First-principles data

crystal & symmetry & case & theory & remark & result \\
\hline
(110) CaY$_2$Se$_4$ surface & Imma, No. 74 & 14.5 Å thick film & HSEsol+SOC & - & surface electron affinity 3.48 eV \\
C$_{18}$H$_{12}$N$_6$NiS$_4$ & P$\bar{1}$, No. 2 & - & r2SCAN+rVV10 shifted to the HSE06 gap & - & calculated absorption onset energy minus bandgap 0.02 eV; direct optical absorption onset E$_{onset}$ at 10 μm⁻¹ 2.35 eV; direct optical absorption coefficient α at λ = 589 nm 0.00 per μm; limiting efficiency of a 0.5-micrometre-thick solar cell based on the direct absorption spectrum 17.4 % \\
Pd$_3$Pt & Cmmm, No. 65 & - & r²SCAN & - & average Bader charge of Pd 0.06 e; average Bader charge of Pt -0.19 e \\
BaCaAs2 & P-62m & - & HSE06 + SOC & - & intrinsic electron or hole concentration at 300 K 1.8e+15 cm^-3; intrinsic electron or hole concentration at 600 K 5.8e+17 cm^-3; intrinsic electron or hole concentration at 900 K 5.6e+18 cm^-3 \\
LaTa2O5N & P21 & - & r²SCAN & - & m$_e$* (2° from c*) 0.60 m_e; electron effective mass along b 1.6 m_e; effective electron mass at 2° to the a direction 5.7 m_e \\
ZnNiPt$_2$O$_4$ & F222, No. 22 & - & r2SCAN+U & - & calculated direct band gap 1.67 eV \\
ZnLa$_3$O & Pm$\bar{3}$m, No. 221 & fixed MgLa$_3$O cell & r²SCAN & - & lowest Γ-point phonon frequency excluding acoustic modes (imaginary reported as negative) 57.64 cm^-1 \\
Al$_6$C$_3$TeS$_2$ & C2, No. 5 & - & PET-OMat-S (machine-learned potential) & - & isotropic aggregate V$_S$ 4.192 km s⁻¹; Debye temperature from elastic constants 543.4 K \\
Cs$_2$HgSe$_2$ & Pbam, No. 55 & - & r2SCAN+rVV10 & - & bulk modulus B 16 GPa \\
Y$_4$PtAu$_3$Sn$_4$ & P$\bar{4}$3m, No. 215 & - & GGA-PBEsol & - & ρ$_{calc}$ 9.23 g/cm3; signed distance to the hull of all other phases (positive above) 12 meV/atom; density of states at the Fermi energy 0.30 per eV per atom \\
La$_2$RhIr$_3$Sn$_4$ & P$\bar{4}$m2, No. 115 & - & r²SCAN & - & imaginary dielectric function ε$_2$ (interband only) at 3 eV 10; imaginary dielectric function ε$_2$ (interband only) at 5 eV 7.2 \\
ScCu & Pnma, No. 62 & - & r²SCAN & - & 3d-projected electron count per Sc site in the occupied bands 1.9; occupied Sc 3d band centre relative to E$_F$ -1.75 eV; 3d-projected electron count per Cu site in the occupied bands 9.7; occupied Cu 3d band centre relative to E$_F$ -3.52 eV \\
AlZr$_4$InC$_2$ & P$\bar{6}$m2, No. 187 & fixed MgZr$_4$InC$_2$ cell & HSE & - & calculated band gap E$_g$ 0.00 eV \\
AuCoS$_2$ & P2/c, No. 13 & - & r²SCAN & without LO-TO splitting & highest phonon wavenumber at q = 0 (without LO–TO splitting) 408 cm^-1 \\
Ta$_3$NbGa$_2$B$_2$ & P3m1, No. 156 & - & r²SCAN & - & imaginary dielectric function ε$_2$ (interband only) at 0.5 eV 30; imaginary dielectric function ε$_2$ (interband only) at 0.75 eV 27; imaginary dielectric function ε$_2$ (interband only) at 1 eV 25; imaginary dielectric function ε$_2$ (interband only) at 1.25 eV 25; imaginary dielectric function ε$_2$ (interband only) at 1.5 eV 22; imaginary dielectric function ε$_2$ (interband only) at 2 eV 18 \\
3R-CuAlO$_2$ & - & - & r²SCAN & - & average Bader charge of Cu 0.57 e; average Bader charge of Al 2.59 e; average Bader charge of O -1.58 e \\
ordered Ba$_3$As$_{1.5}$P$_{0.5}$ & P2$_1$/c, No. 14 & - & r2SCAN+rVV10 & - & elastic constant C$_{11}$ 45.0 GPa; elastic constant C$_{12}$ 25.3 GPa; elastic constant C$_{13}$ 20.0 GPa; elastic constant C$_{22}$ 64.9 GPa; elastic constant C$_{23}$ 20.5 GPa; elastic constant C$_{33}$ 31.1 GPa \\
Ti$_5$Sn$_3$Se & P6$_3$/mcm, No. 193 & - & r²SCAN & - & imaginary dielectric function ε$_2$ (interband only) at 0.5 eV 65; imaginary dielectric function ε$_2$ (interband only) at 0.75 eV 47; imaginary dielectric function ε$_2$ (interband only) at 1 eV 33; imaginary dielectric function ε$_2$ (interband only) at 1.25 eV 23; imaginary dielectric function ε$_2$ (interband only) at 1.5 eV 22; imaginary dielectric function ε$_2$ (interband only) at 2 eV 16 \\
CrFe$_4$Rh & F$\bar{4}$3m, No. 216 & +2.25% (001) biaxial strain & vdW-DF2 & doubtful & net magnetic moment μ 0.88 Bohr magnetons per atom \\
Rb$_2$Si$_4$O$_9$ & C2/m, No. 12 & - & r²SCAN & - & volume 16.4 Å3/atom \\
Ag2TeBr6 & R-3 & - & r2SCAN+rVV10 & - & ab-plane effective electron mass 3.3 m_e; m$_e$* along c 1.4 m_e \\
Sc4Pt3Ga & R-3m & In substituting for Ga, 1 in 4 & GGA-PBEsol & - & substitution energy 0.48 eV \\
cubic SrTiO3 & Pm-3m & Cu on Sr's site & DD-RSH-CAM & The perfect crystal gains by a distortion that a defect or a carrier set off in another calculation, so it is probably unstable at 0 K, and these numbers are for the undistorted form & ZPL (h⁺ capture at q = -1) 3.62 eV; relaxation energy E$_{rel}$ (hole capture, initial charge -1) 2.12 eV; average vibrational quantum for hole capture by a center of charge -1 40 meV; classical barrier for nonradiative hole capture in charge state -1 0.27 eV; photoluminescence peak energy for radiative recombination of a valence-band hole with the defect in charge state -1 1.51 eV; photoluminescence linewidth at 300 K for recombination of a valence-band hole with the defect in charge state -1 0.85 eV \\
Au$_5$InSb & P4/mmm, No. 123 & - & PET-OMat-S (machine-learned potential) & - & lowest Γ-point phonon frequency excluding acoustic modes (imaginary reported as negative) 24.90 cm^-1 \\
Y6Rh5In & Immm & - & r²SCAN & - & N(E$_F$) 0.55 per eV per atom \\
HfSiO4 & I41/amd & interstitial N & r2SCAN with HSE06 band edges & - & (5+/4+) defect level below the bottom of the conduction band 7.09 eV; (4+/3+) defect level below the bottom of the conduction band 6.94 eV; acceptor ionization energy (0/-) 3.04 eV; (0/-) defect level below the bottom of the conduction band 4.21 eV \\
YPS4 & P-1 & - & r2SCAN+rVV10 & - & average Bader charge of Y 2.04 e; average Bader charge of P 1.61 e; average Bader charge of S -0.91 e \\
Ta$_2$S & P4/nmm, No. 129 & - & r2SCAN+rVV10 & - & imaginary dielectric function ε$_2$ (interband only) at 3 eV 13; imaginary dielectric function ε$_2$ (interband only) at 5 eV 9.8 \\
BaPtAs2 & Cmcm & - & r²SCAN & - & E$_{form}$ -0.97 eV atom⁻¹ \\
wurtzite-kesterite Cu$_2$ZnSiS$_4$ & - & holes & r2SCAN + SOC & - & S at carrier concentration 1e+18 cm⁻³ and T = 300 K 596 μV/K; S at carrier concentration 1e+19 cm⁻³ and T = 300 K 400 μV/K; S at carrier concentration 1e+20 cm⁻³ and T = 300 K 222 μV/K; S at carrier concentration 1e+21 cm⁻³ and T = 300 K 88 μV/K \\
RbAm(NH$_2$)$_3$ & C2/c, No. 15 & - & r²SCAN & - & 4p-projected electron count per Rb site in the occupied bands 5.9; occupied Rb 4p band centre relative to E$_F$ -13.82 eV; 6d-projected electron count per Am site in the occupied bands 1.0; occupied Am 6d band centre relative to E$_F$ -5.27 eV; 5f-projected electron count per Am site in the occupied bands 6.8; occupied Am 5f band centre relative to E$_F$ -0.52 eV \\
BaPt$_2$Ni & R$\bar{3}$m, No. 166 & - & HSE & without LO-TO splitting & highest phonon wavenumber at q = 0 (without LO–TO splitting) 193 cm^-1 \\